Computed values

r2SCAN+U+rVV10 run on C6H20CuNiO16 in P-1 finished: stiffness coefficient c24 = 11.0 GPa, stiffness coefficient c25 = -2.3 GPa, stiffness coefficient c26 = -10.0 GPa, stiffness coefficient c34 = 8.4 GPa, stiffness coefficient c35 = 4.5 GPa, stiffness coefficient c36 = -5.7 GPa
HSE06 run on Cu2Cd0.5Zn0.5GeTe4 in I-42m, random alloy finished: theoretical band gap = 0.53 eV
r2SCAN run on Ta2Ni21B6 in Fm-3m finished: lightness in the CIE L*a*b* color space = 80, a* (CIELAB colour) = -1, CIELAB b* = 5, CIELAB chroma = 5
r2SCAN+rVV10 run on Cs2MoO2S2 in P2_1/c finished: stiffness coefficient c46 = -0.7 GPa
PBEsol run on RuPt3Ni2 in P3m1, cell parameters taken from RuCo3Ni2 finished: frequency of the lowest Γ-point optical mode (negative values denote imaginary frequencies) = 62.53 cm⁻¹
r2SCAN run on Rb2TiW3O12 in C2 finished: energy above hull (E_hull) = 0.0 meV per atom, crystal binding energy relative to isolated atoms = 6.12 eV per atom, mass per unit volume = 5.89 g/cm³, formation enthalpy with spin-orbit coupling = -2.543 eV per atom
HSE06 run on MnRh5Cu2 in I4/mmm, biaxially strained by -0.8% in the (100) plane (remark: doubtful) finished: strain-induced change in total energy = 1.293 meV per atom, average in-plane normal stress (+ tensile, − compressive) = -2.000 GPa
HSE06 run on Na4TlI5 in Immm finished: volume per atom = 36.6 Å3/atom
LDA run on Hg2MgSTe2 in I-4m2 finished: volume per atom = 29.9 Å3/atom
GW (G0W0 from HSE06) run on Ga2Si2O7 in P2_1/c finished: theoretical band gap = 7.60 eV
r2SCAN+rVV10 run on ordered Rb2Ge0.5Si0.5S3 in Cm finished: number of 3p electrons per sulfur atom in filled states = 4.9, centroid of the occupied S 3p PDOS (E_VBM = 0) = -1.54 eV
PBEsol run on wurtzite-stannite Cu2CdSiS4 finished: theoretical band gap = 1.08 eV [experiment: band gap 2.45 eV (orthorhombic)]
r2SCAN+SOC run on MgB12C2 in C2/c, electrons finished: peak τ-scaled power factor σS²/τ at 300 K = 11 ×10¹⁰ W/(m K² s), peak τ-scaled power factor σS²/τ at 600 K = 33 ×10¹⁰ W/(m K² s), peak τ-scaled power factor σS²/τ at 900 K = 62 ×10¹⁰ W/(m K² s)
r2SCAN run on a-SiO2/largely crystalline HfO2 stack with a dipole layer of 75% Li/25% Ga oxide (remark: a learned potential made the glass) finished: threshold voltage shift ΔVth = -0.715 V, added stack thickness Δt = 1.248 Å, E_form per cation w.r.t. crystalline oxide = -0.476 eV
r2SCAN run on Al4P3As in I-42m, +1.2% uniaxial strain along [001] finished: frequency of the lowest Γ-point optical mode (negative values denote imaginary frequencies) = 137.2 cm⁻¹, directionally averaged lattice thermal conductivity κL at 300 K = 50.34 W/m-K, κ_lat ⊥ c at 300 K = 51.30 W/m-K, κph ∥ c at 300 K = 48.41 W/m-K, average κL at 300 K (isotopically pure) = 50.34 W/m-K
r2SCAN run on YHfRe4(11-20) surface in P6_3mc finished: surface energy γ = 2.69 J/m2
r2SCAN run on Sr4AgZn in P4/mmm finished: volume per atom = 37.6 Å3/atom
r2SCAN run on Zr2MoN3 in Cmcm finished: maximum magnetic moment on an individual atom = 0.15 μ_B, magnetisation μ0M = 0.00 T, abs(P(EF)) = 0.00 %, lowest energy among non-FM spin configurations, referenced to FM = -12.7 meV per magnetic atom
r2SCAN run on beta-Si3N4, O–H defect pair (O(N)–H(i)) finished: metastable (-/2-) double acceptor level above the valence band = 4.25 eV, metastable (2-/3-) triple acceptor level above the valence band = 4.85 eV
r2SCAN+rVV10 run on FrAgMgS2 in Cmme finished: electric field gradient Vzz at Fr = -0.83 ×10²¹ V/m², Fr quadrupolar asymmetry parameter ηQ = 0.66, electric field gradient Vzz at Ag = -22.9 ×10²¹ V/m², Ag quadrupolar asymmetry parameter ηQ = 0.34, electric field gradient Vzz at Mg = 0.92 ×10²¹ V/m², Mg quadrupolar asymmetry parameter ηQ = 0.45
r2SCAN run on CaCuSn2 in Cmcm finished: electric field gradient Vzz at Ca = 0.92 ×10²¹ V/m², Ca quadrupolar asymmetry parameter ηQ = 0.97, magnitude of the Ca quadrupole coupling constant = 0.912 MHz, highest ν_NQR(Ca) = 0.176 MHz, electric field gradient Vzz at Cu = -1.51 ×10²¹ V/m², Cu quadrupolar asymmetry parameter ηQ = 0.26
r2SCAN+U run on Mn3WO6(01-12) surface in R-3, outermost layer MnO2, subsurface Mn, from the bulk band edges finished: surface electron affinity (EA) = 2.92 eV
r2SCAN run on BaZnCr2O8 in R-3 finished: bulk modulus divided by modulus of rigidity = 1.77, longitudinal wave speed cL = 4.66 km/s, sound velocity vT (shear mode) = 2.64 km/s, vm = 2.94 km/s, characteristic Debye temperature Θ = 369 K, minimum phonon thermal conductivity = 0.98 W/m-K
r2SCAN+rVV10 run on Fd-3m C(111) on Pnma SrCaSn(001) finished: minimum interfacial distance = 2.25 Å
r2SCAN run on YTaCo2 in P4/mmm finished: plasma frequency ωp = 3.31 eV, √⟨v_F²⟩ = 3.96 ×10⁵ m/s, ρ0 × λ = 18.9 ×10⁻¹⁶ Ω m², plasma frequency along the direction where it is lowest = 1.83 eV, maximum plasma energy ħω_p = 3.83 eV, resistivity–mean free path product along the best axis = 14.2 ×10⁻¹⁶ Ω m²
r2SCAN+U run on low-temperature tetragonal La2NiO4 finished: ΔHf = -3.04 eV per atom
PBEsol run on Y2NiZn in P4/mmm finished: θD^el = 294.3 K
dielectric-dependent PBE0 run on a-Hf0.9Zn0.1O1.16N0.5/4H-SiC (remark: a learned potential made the glass) finished: theoretical band gap of the dielectric = 4.311 eV
PBEsol run on YNi2TaO6 in R3, cell parameters taken from ScNi2TaO6 finished: net spin moment = 0.00 Bohr magnetons per atom
r2SCAN run on RbTlF4 in Pbcm finished: electron DOS effective mass = 0.74 m0, Nc at 300 K = 1.6e+19 per cm³, CB1–CB2 separation = 1.28 eV, hole effective mass mp* = 3.5 m0, effective hole mass for density of states calculations = 3.4 m0, NV (300 K) = 1.6e+20 per cm³
r2SCAN+rVV10 with HSE06 band edges run on B2 TbMg (100) deposited on monoclinic In2Ge2O7 (110) (remark: this method failed a lab check: a barrier's change between two metals on one substrate; 4f levels left out) finished: Schottky barrier to the conduction band = -0.29 eV, Schottky barrier to the valence band = 4.17 eV
r2SCAN run on La6CoZnIn2 in R-3 finished: site-averaged Co spin moment (incl. induced contributions) = 1.39 μ_B